First-principles data

At the r2SCAN with spin–orbit coupling level, Ni$_3$Cu [Pmmm] shows a spin-only magnetisation of 0.50 T.
At the r2SCAN with spin–orbit coupling level, ZrMnCu$_4$ [F$\bar{4}$3m] shows a spin-only magnetisation of 0.56 T.
At the r2SCAN with spin–orbit coupling level, SrCo12B6 [R-3m] shows a spin-only magnetisation of 0.63 T.
At the r2SCAN with spin–orbit coupling level, MoMn2Pt9 [P4/mmm] shows a spin-only magnetisation of 0.69 T.
According to r2SCAN with spin–orbit coupling, MnPd14Pt [Amm2] has a spin-only magnetisation of 0.48 T.
According to r2SCAN with spin–orbit coupling, CoFeSe$_4$ [P2$_1$/c] has a spin-only magnetisation of 0.12 T.
According to r2SCAN with spin–orbit coupling, Fe$_3$Co [Cmmm] has a spin-only magnetisation of 2.49 T. In experiments on Fe3Co (phase not stated), the saturation magnetisation is 2.504 T (298 K).
At the r2SCAN with spin–orbit coupling level, Tl$_2$Cr$_3$S$_6$ [C2/m] shows a spin-only magnetisation of 0.41 T.